Simulation summary

Within r2SCAN+rVV10, the (110) surface of SeO2 [P42/mbc] (ending in half a plane of O over Se) is found to have an outward relaxation of surface O atoms relative to the slab center of -0.17 Å.